crystal & symmetry & method & volume of the unit cell [Å³] & number of formula units Z \\
\hline
W2MoO9 & P4/mmm & DFT (r2SCAN) & 165.0 & 1 \\